DFT results

Ag6ZnAl3 [P21/m]
functional: DFT-r2SCAN
cell volume per atom: 16.3 A^3/atom

TaN on SiGe(110)
functional: r2SCAN with HSE06 band edges
remark: this method failed its lab check
Schottky barrier height for electrons: 0.69 eV
Schottky barrier height for holes: 0.34 eV

In2B3Se3(01-1) [P-1]
functional: DFT-r2SCAN
remark: perhaps lowered by a distortion
γ_surf: 0.18 J/m²

LuSc3O6 [R-3]
functional: r2SCAN0
calculated Eg^dir: 7.070 eV
median energy of optical transitions: 11.24 eV

In0.6875Al0.25Ga0.0625P/Si0.125Ge0.875 on Ge(110)
functional: HSE06 with spin–orbit coupling
barrier height for holes going from In0.6875Al0.25Ga0.0625P to Si0.125Ge0.875: -0.938 eV
calculated Eg(In0.6875Al0.25Ga0.0625P): 2.029 eV
calculated Eg(Si0.125Ge0.875): 0.767 eV

Ba2Mg2As2O [P63/mmc]
functional: r2SCAN+rVV10
F_vib(50 K): 35 meV atom⁻¹
F_vib(100 K): 31 meV atom⁻¹
F_vib(200 K): 12 meV atom⁻¹
F_vib(298 K): -17 meV atom⁻¹
F_vib(600 K): -149 meV atom⁻¹
F_vib(1000 K): -382 meV atom⁻¹

C8H16N2O8S2 [P-1], ε_[001] = -0.5%, uniaxial
functional: HISS
calculated bandgap energy: 5.44 eV

Si3Ge(110) [P-4m2] [diamond structure (100)] deposited on BiI3(0001) [R-3]
functional: r2SCAN+rVV10 with HSE06 band edges
barrier height for holes going from Si3Ge to BiI3: 1.56 eV

CaP2GeO6 [R-3], cell parameters taken from CaB2GeO6
functional: MACE-MPA-0 (machine-learned potential)
single-crystal elastic constant C44: 3.27 GPa
νH: 0.439

pyrite-type SnO2 [Pa-3], Sn vacancy
functional: r2SCAN with HSE06 band edges
remark: further charges may be stable
unpaired electron count at charge +4: 0.00
unpaired electron count at charge +3: 1
unpaired electron count at charge +2: 0.00
unpaired electron count at charge 0: 2
unpaired electron count at charge -4: 0.00

SiO2(101) [P41212]/AlGaN2(100) [Pmc21] [wurtzite (11-20)] stack, lattice match 2
functional: r2SCAN+rVV10
minimum distance across the interface d_min: 1.70 angstrom

MnIr6In5 [Cmmm]
functional: DFT-r2SCAN
number of electrons in occupied 3d states per Mn atom: 5.5
centre of gravity of the occupied Mn 3d states with respect to the Fermi energy: -3.07 eV
number of electrons in occupied 5d states per Ir atom: 8.2
centre of gravity of the occupied Ir 5d states with respect to the Fermi energy: -2.91 eV
number of electrons in occupied 5s states per In atom: 1.0
centre of gravity of the occupied In 5s states with respect to the Fermi energy: -7.44 eV

elpasolite Cs2NaYF6, mobile holes (h⁺)
functional: r2SCAN with spin–orbit coupling
remark: The holes are so heavy that they may hop rather than move in bands, which the calculation assumes
Seebeck coefficient at 600 K and a carrier concentration of 1e+18 cm⁻³: 929 uV/K
Seebeck coefficient at 600 K and a carrier concentration of 1e+19 cm⁻³: 730 uV/K
Seebeck coefficient at 600 K and a carrier concentration of 1e+20 cm⁻³: 532 uV/K
Seebeck coefficient at 600 K and a carrier concentration of 1e+21 cm⁻³: 334 uV/K

SrEuBi4 [Amm2]
functional: r2SCAN+rVV10
N(EF) with SOC: 0.42 per eV per atom

AgLa2 [P4/mmm]
functional: DFT-HSE06
single-crystal elastic constant C33: 46.48 GPa
single-crystal elastic constant C44: 24.91 GPa
νH: 0.275
longitudinal wave velocity of the polycrystalline aggregate: 2.976 km/s
aggregate shear-wave velocity VS: 1.657 km/s
θD^el: 173.2 K

SrZnAsF [P4/nmm]
functional: DFT-r2SCAN
wavenumber of the lowest-lying optical phonon at the Brillouin zone centre (negative if imaginary): 72.77 1/cm
average lattice thermal conductivity at room temperature: 4.350 W m⁻¹ K⁻¹
in-plane (⊥ c) lattice thermal conductivity at room temperature: 4.984 W m⁻¹ K⁻¹
phonon thermal conductivity along the c-axis at room temperature: 3.081 W m⁻¹ K⁻¹
isotopically pure lattice thermal conductivity κ_pure at room temperature, averaged over x, y and z: 4.379 W m⁻¹ K⁻¹